Task: estimate the r2SCAN result for TiIr₂Al₃ (space group No. 26).
Answer: ωp 2.84 eV, rms band velocity at the Fermi level 4.92 ×10⁵ m/s, ρ·λ 31.5 ×10⁻¹⁶ Ω m², minimum unscreened plasma frequency 1.11 eV, largest principal plasma frequency 4.33 eV and resistivity × MFP along the best axis 14.4 ×10⁻¹⁶ Ω m²

Task: estimate the r2SCAN result for CuAuZn6 (space group P-1).
Answer: real part of the dielectric function at 633 nm -12 and ε″(633 nm) 25